Formula & Symmetry & Method & Result \\
\hline
NbSb2 & C2/m & r2SCAN meta-GGA & S_vib(50 K) 9.0 J/(mol K); S_vib(100 K) 34.2 J/(mol K); S_vib(200 K) 75.6 J/(mol K); S_vib(298 K) 103.5 J/(mol K); S_vib(600 K) 154.2 J/(mol K); S_vib(1000 K) 192.3 J/(mol K) \\
NiCu2SiS3Te & Cm & PBEsol+DMFT & electronic specific heat coefficient 34.520 mJ/(mol K²) \\